Calculations on In5GaS7 (P21/m) with DFT (r2SCAN) yield a number of electrons in occupied 5s states per In atom of 1.0, a DOS-weighted average of E − E_VBM over occupied In 5s states of -6.09 eV, a number of electrons in occupied 5p states per In atom of 1.5, a number of electrons in occupied 4s states per Ga atom of 1.9, a DOS-weighted average of E − E_VBM over occupied Ga 4s states of -3.65 eV and a number of electrons in occupied 4p states per Ga atom of 0.9.
With DFT (r2SCAN), we obtain for Ba₃Sn₅ (Fdd2) a number of electrons in occupied 5p states per Ba atom of 6.0, a band center ε_5p − EF of occupied Ba states of -13.84 eV, a number of electrons in occupied 5s states per Sn atom of 1.6, a band center ε_5s − EF of occupied Sn states of -7.04 eV, a number of electrons in occupied 5p states per Sn atom of 3.2 and a band center ε_5p − EF of occupied Sn states of -1.91 eV.
With DFT (r2SCAN), we obtain for Sc5Ni2As (I4/mcm) a number of electrons in occupied 3d states per Sc atom of 1.9, a band center ε_3d − EF of occupied Sc states of -1.71 eV, a number of electrons in occupied 3d states per Ni atom of 8.9, a band center ε_3d − EF of occupied Ni states of -2.22 eV, a number of electrons in occupied 4s states per As atom of 1.6 and a band center ε_4s − EF of occupied As states of -11.52 eV.
With DFT (r2SCAN), we obtain for NbPd₉Sb₂ (P4/mmm) a number of electrons in occupied 5p states per Sb atom of 3.2 and a band center ε_5p − EF of occupied Sb states of -4.63 eV.